Calculated properties

## NiAs-type SnCu
LDA results
bulk resistivity × MFP, basal plane: 8.358 10⁻¹⁶ Ω m²
product of resistivity and electron mean free path along the c direction: 10.05 10⁻¹⁶ Ω m²

## rock-salt BaSe (Fm-3m), at 8 GPa
B3PW91 results
calculated lowest direct band-gap energy E_dir: 3.009 eV
experiment: BaSe (NaCl type, Fm-3m) at ambient pressure: smallest direct gap 3.66 eV (single crystal, 2 K, direct gap at X point)

## CuS (P63/mmc)
PBEsol results
ρ: 5.591 g/cm³
mean nearest-neighbor separation: 2.428 Å
cell length a: 3.552 Å
lattice constant c: 5.197 Å
⟨d⟩ from the Cu site to its 8 NNs: 2.470 Å
experiment: CuS (hexagonal, P63/mmc): density 4.6 g/cm³ (298 K)

## La2GeI2 (Pnma, #62)
r2SCAN+rVV10 results
ρ: 5.97 g/cm³
E_compound − E_competing phases: 119 meV atom⁻¹
E_coh: 4.46 eV/atom
DOS at the Fermi level: 0.04 per eV per atom

## GeZrO4 (P-4m2, #115)
vdW-DF-cx results
remark: doubtful
hole effective mass mh* harmonically averaged over directions: 1.504 m0

## LiNCO (R3m, #160)
PBEsol results
electron band mass: 0.68 m0

## lanthanum manganese boride LaMn2B6 (Immm, #71)
PBE results
net magnetization: 0.00 μB/atom

## ZrCu2Al intermetallic (Fm-3m, #225), on the lattice of ZrCu2In
PBEsol results
mean nearest-neighbor separation: 2.748 Å
⟨d⟩ from the Al site to its 8 NNs: 2.748 Å